Computed values

With r²SCAN+rVV10, we obtain for Y3Rh2 in R-3 a cell volume (hexagonal axes) of 1038 Å³ and a number of formula units Z of 9.